First-principles data

C16H8BrClF3NO [P-1, No. 2] by r²SCAN+rVV10 -> theoretical direct band gap 2.49 eV
Y2Mn5Co12 [R-3m, No. 166] by r²SCAN -> principal EFG component Vzz at the Y site 1.82 ×10²¹ V/m², Y quadrupolar asymmetry parameter ηQ 0.00
RhPt2Cu4Ni [I4/mmm, No. 139], biaxially strained by -1.5% in the (001) plane, cell otherwise fixed by HISS+SOC -> density of states within about 0.2 eV of the Fermi energy 0.554 states/eV per atom, strain energy 7.820 meV per atom, average in-plane stress (tensile positive) -6.843 GPa
Ba3Y2MoO9 [P-3m1, No. 164] by PET-OMat-S (machine-learned potential) -> bulk elastic modulus 115 GPa
AuInSe2 [C2, No. 5] by r²SCAN+rVV10 shifted to the HSE06 gap -> RI at 589 nm (vibration direction 18° from a) 3.04, real part of the refractive index for E ∥ b at 589 nm 3.13, 589 nm refractive index for polarization 17° off the c-axis 3.48
α-GaN, substitutional As on the N site neighboring substitutional Mg on the Ga site (As_N–Mg_Ga) by HSE (remark: As_N–Mg_Ga(+3) has rearranged away from the named sites; As_N–Mg_Ga can rearrange into a lower defect) -> E_bind for As_N^• + Mg_Ga^× + 2 h⁺ -> (As_N-Mg_Ga)^••• (energy cost of separating the pair) 1.90 eV
PtSe [P4_2/mmc, No. 131] by r²SCAN -> calculated density 10.51 g/cm3, formation energy with respect to competing phases 17 meV per atom, atomization energy per atom 4.48 eV atom⁻¹
BaGa4Se7(0 1 0) [Pc, No. 7], a half-occupied layer of Se termination above BaGaSe by r²SCAN+rVV10 -> surface relaxation Δz of the outer Se atoms (relative to the slab center, outward positive) 0.02 Å
Li2CrTi2S6 [C2/m, No. 12] by r²SCAN shifted to the HSE06 gap -> real part of the refractive index for E ∥ b at 589 nm 2.46, refractive index (589 nm, nearly ⊥ ab plane) 2.70, RI at 589 nm (vibration direction 7° from a) 3.52
non-crystalline Sn0.8In0.14Si0.06Ox by r²SCAN+rVV10 (remark: a learned potential made the glass; this method failed its lab check; its conductivities tend to be low) -> κAF at 100 K 0.421 W m-1 K-1, κAF at 150 K 0.557 W m-1 K-1, κAF at 200 K 0.651 W m-1 K-1, κAF at 250 K 0.717 W m-1 K-1, κAF at 400 K 0.820 W m-1 K-1, κAF at 500 K 0.852 W m-1 K-1
MgAg6Zn6 [Immm, No. 71] by r²SCAN -> σ_abs/V for a small spherical nanoparticle in water at λ = 400–700 nm 11 μm²/μm³, σ_abs/V for a small spherical nanoparticle in water at λ = 700–1350 nm 2.9 μm²/μm³
CaYNi4In2 [Pmm2, No. 25] by r²SCAN -> width of the energy range where the principal components of Re ε differ in sign 0.00 eV, avg. Im ε_inter for λ from 800 to 2500 nm 39
Ca6HfO8 [Fm-3m, No. 225] by r²SCAN, quasi-harmonic to first order -> mean linear thermal expansion coefficient at room temperature from r2SCAN 11.1 ×10⁻⁶ K⁻¹, average linear thermal expansion coefficient from 300 to 1000 K calculated with r2SCAN 12.4 ×10⁻⁶ K⁻¹, thermodynamic Gruneisen parameter γth at room temperature from the r2SCAN meta-GGA 1.50, r2SCAN thermal pressure coefficient at room temperature 3.51 MPa/K
ZrTaC2 [R-3m, No. 166] by r²SCAN -> electrical resistivity due to phonon scattering at room temperature in the direction of highest conductivity, calculated with r²SCAN 15.88 μΩ cm
R3m GeTe(11-20) on Cmc21 Y3GaO6(110) by r²SCAN+rVV10 with HSE06 band edges -> valence-band edge of the film above that of the substrate 3.53 eV, conduction-band edge of the film above that of the substrate -1.19 eV
Ta2NbC2 [C2/c, No. 15] by r²SCAN -> electronic density of states at the Fermi level N(EF) 0.33 per eV per atom